Simulation summary

[r²SCAN with HSE06 band edges] ordered Sr₂.₅Ca₀.₅AlO₄F (space group Fmm2, #42), lanthanum-on-calcium substitution (La_{Ca}), in the growth that favours it most (remark: further charges may be stable): formation energy with Fermi level in mid gap = -0.39 eV